DFT results

Ta2NbW3 in Cmmm by GGA-PBEsol → ΘD (elastic) 287.4 K
Nb12Rh3Ir in Pmmm, recoil-free γ-ray resonance absorption by iridium-193 by r²SCAN → Ir isomer shift relative to Ir metal 1.70 mm/s
C20H26O16Zn2 in P-1, (1 0 0)-oriented surface, Zn-terminated, with O beneath, from the bulk band edges by r²SCAN+rVV10 → surface ionization potential (IP) 6.38 eV
C8H5ClO3 in P21/c by r²SCAN+rVV10 → mh* (11° from c) 6.0 m₀, hole effective mass along the b axis 11 m₀, effective hole mass along a direction tilted 11° from the normal to the b–c plane 18 m₀